[hybrid DFT (HSE06)] zinc-blende gallium phosphide (F-43m, #216), Te-H pair (Te_P–H_i): metastable transition level above valence band (+1/0) = 0.09 eV, metastable transition level below conduction band (+1/0) = 2.14 eV
[hybrid DFT (HSE06)] InGaZnO4 (IGZO) (P2/m, #10), Si-vacancy pair (Si_Ga–V_In), chemically ordered alloy (remark: Si_Ga–v_In(0) can rearrange into a lower defect; Si_Ga–v_In can rearrange into a lower defect): metastable transition level above valence band (0/-1) = 0.96 eV, metastable transition level below conduction band (0/-1) = 2.02 eV
[hybrid DFT (HSE06)] alpha-quartz germanium dioxide (P3_121, #152), Si-vacancy pair (Si_Ge–V_Ge) (remark: Si_Ge–v_Ge(-4) may not be converged; Si_Ge–v_Ge can rearrange into a lower defect): metastable transition level above valence band (-3/-4) = 4.28 eV, metastable transition level below conduction band (-3/-4) = 1.19 eV
[DFT (r2SCAN)] HfZrO4 (HZO) (Pc, #7), Ta-vacancy pair (Ta_Hf–V_O), chemically ordered alloy: metastable transition level above valence band (+3/+2) = 2.82 eV, metastable transition level above valence band (+2/+1) = 2.70 eV, metastable transition level above valence band (-3/-4) = 4.67 eV
[DFT (r2SCAN)] rutile (titanium dioxide), oxygen–titanium divacancy (V_O–V_Ti) (remark: sensitive to the host's soft mode; the host may rearrange around v_O–v_Ti(+1); the host may rearrange around v_O–v_Ti(0)): metastable transition level above valence band (+1/0) = 0.82 eV
[DFT (r2SCAN)] α-alumina, F-N pair (F_O–N_O): metastable transition level above valence band (-1/-2) = 6.54 eV
[hybrid DFT (HSE06)] ZrSiO4 (zirconium silicate) (I4_1/amd, #141), F-on-O substitution (F_O) (remark: the host may rearrange around F_O(-1)): metastable transition level above valence band (0/-1) = 5.05 eV, metastable transition level below conduction band (0/-1) = 1.40 eV
[DFT (r2SCAN)] ferroelectric orthorhombic hafnium oxide, Al-Al pair (Al_Hf–Al_Hf) (remark: the host may rearrange around Al_Hf–Al_Hf(0)): metastable transition level above valence band (0/-1) = 0.93 eV